Computed values

According to DFT-r2SCAN, Ti6CoIr [#200] has a volume of the unit cell (Z = 1) of 122.4 Å³.
At the PET-OMAD-S (machine-learned potential) level, ZrCd [#129] shows a unit-cell volume of 84.13 Å³, a number of formula units Z of 2 and a volume per atom of 21.03 Å³.
According to DFT-r2SCAN, K4Er(P3O9)2Cl·3H2O [#176] has a unit cell volume of 1023 Å³ and a number of atoms in the cell of 78.
At the DFT-PBE level, W2CoAg [#47] shows a volume of the unit cell of 59.72 Å³ and a number of formula units Z of 1.
At the SCAN+rVV10 level, Ta2W3Mo2 [#166] shows a cell volume V (hexagonal axes) of 336.2 Å³ and a number of formula units Z of 3.
According to DFT-r2SCAN, Sr2EuTeO6 [P21/c] has a unit cell volume (20 atoms) of 297.0 Å³.
At the rev-vdW-DF2 level, TlSbO3 [#148] shows a conventional cell volume (hexagonal axes, Z = 6) of 542.7 Å³ and a volume per atom of 18.09 Å³.
According to DFT-PBE, barium monoferrite (BaFe2O4) [#82] has a cell volume (14 atoms) of 244.3 Å³.
At the DFT-r2SCAN level, Li4GeO4 [P-43m] shows a volume of the unit cell (9 atoms) of 81.27 Å³.
At the PET-OMAD-S (machine-learned potential) level, WMoN2 [#164] shows a unit cell volume of 39.54 Å³ and a number of atoms in the cell of 4.
According to DFT-PBE, Ir2NbAl [#194] has a volume of the conventional unit cell of 128.3 Å³ and a number of formula units Z of 2.
At the DFT-r2SCAN level, MgBeSe2 [#122] shows a unit cell volume of 341.3 Å³ and a number of atoms in the cell of 16.
At the PBEsol+SOC level, CsCl-type LaHg [#221] shows a conventional cell volume (Z = 1) of 56.10 Å³.
At the PET-MAD-S 1.6 (machine-learned potential) level, MgGePAs [#24] shows a volume of the unit cell (Z = 4) of 375.1 Å³.
According to MACE-MPA-0 (machine-learned potential), Mg4SSeTe2 [#156] has a conventional cell volume (8 atoms) of 237.5 Å³.
According to HSEsol, magnesium selenate (MgSeO4) [#74] has a unit cell volume (24 atoms) of 269.5 Å³.
According to SevenNet-l3i5+D3(BJ) (machine-learned potential), CaSbSe2F [#129] has a cell volume of 221.8 Å³ and a number of atoms in the cell of 10.
At the r²SCAN+rVV10 level, BiNbSbSe6 [#1] shows a volume of the unit cell of 1868 Å³, a number of formula units Z of 8 and a volume per atom of 25.94 Å³.
According to DFT-PBEsol, Sc4RuZnGa2 [#166] has a conventional cell volume (hexagonal axes) of 418.0 Å³, a number of atoms in the cell of 24 and a volume per atom of 17.42 Å³.
According to PET-MAD-S 1.6 (machine-learned potential), Cs3RbLi2In2Br12 [#160] has a unit-cell volume (hexagonal axes) of 1961 Å³ and a number of formula units Z of 3.
At the DFT-HSE06 level, Sn2SiGe3 [Imm2] shows a unit-cell volume (Z = 2) of 314.0 Å³.
At the MEAM (force field) level, CrFe3 [P4/mmm] shows a conventional cell volume of 47.09 Å³ and a number of formula units Z of 1.
At the MS1 level, TiCuAl4 [#65] shows a cell volume (12 atoms) of 216.6 Å³.
At the DFT-r2SCAN level, thallium monoselenide (TlSe) [#216] shows a unit cell volume of 293.5 Å³ and a number of formula units Z of 4.
According to DFT-PBEsol, HfZr2N3 [#8] has a unit cell volume of 279.9 Å³ and a number of atoms in the cell of 24.
According to DFT-PBE, B2 MgAu has a cell volume (Z = 1) of 36.22 Å³ and a volume per atom of 18.11 Å³.
According to TM, Ca3MgF8 [#71] has a cell volume V of 348.9 Å³, a number of formula units Z of 2 and a volume per atom of 14.54 Å³.
According to DFT-PBE, Zr2Ag [#63] has a volume of the unit cell of 250.9 Å³ and a number of formula units Z of 4.
According to optPBE-vdW, V2Co3Pt [Cmmm] has a unit-cell volume of 145.9 Å³ and a number of atoms in the cell of 12.
At the DFT-HSE06 level, KSiO2H [#63] (remark: doubtful: it relaxed to a cell whose proportions differ from the given one's by over 8%) shows a volume of the unit cell (20 atoms) of 511.6 Å³.
According to DFT-HSE06, BaPb2SnTe4 [#10] has a volume of the unit cell of 290.8 Å³, a number of formula units Z of 1 and a volume per atom of 36.35 Å³.
According to DFT-r2SCAN, Na5Y4Si4O16F [#82] has a unit cell volume (60 atoms) of 721.2 Å³ and a volume per atom of 12.02 Å³.